Crystal, Space group, Functional, Bulk modulus K [GPa]
CoSc2SnO6, No. 146, r2SCAN+U, 180